Computed values

formula	symmetry	functional	result
Cu2HgZrSe2Te2	Fmm2, no. 42	PBEsol	cell volume V 843.7 Å³; number of formula units Z 4
VCrMo2C2N2	P-3m1, no. 164	MACE-MPA-0 (machine-learned potential)	unit-cell volume (16 atoms) 151.6 Å³
PdSn3	Cmce, no. 64	r2SCAN	conventional cell volume (Z = 8) 736.7 Å³; volume per atom 23.02 Å³
MoSTe	R3m, no. 160	PBE+D3(BJ)	volume of the conventional unit cell (hexagonal axes) 183.2 Å³; number of atoms in the cell 9
NaZnHCl2	Pmmm	PBEsol	unit cell volume (5 atoms) 83.84 Å³; volume per atom 16.77 Å³
YBeScO4	Pnma, no. 62	r2SCAN	unit-cell volume (Z = 4) 325.9 Å³; volume per atom 11.64 Å³
RuPdSi2	Fm-3m, no. 225	PBEsol+SOC	unit-cell volume (16 atoms) 210.1 Å³
CsLuGeS3	P21/m	r²SCAN+rVV10	unit cell volume 338.3 Å³; number of atoms in the cell 12; volume per atom 28.19 Å³
Sr5Cd3	I4/mcm	r2SCAN	unit-cell volume (Z = 4) 1263 Å³
Sr2MoO5	C2/m	r2SCAN	unit-cell volume 430.1 Å³; number of atoms in the cell 32
Cd3Hg3Se2Te4	P3m1, no. 156	Stillinger-Weber (force field)	volume of the unit cell (Z = 1) 380.1 Å³; volume per atom 31.67 Å³
imiterite (Ag2HgS2)	P21/c	PET-OMAD-S (machine-learned potential)	volume of the conventional unit cell 198.1 Å³; number of formula units Z 2; volume per atom 19.81 Å³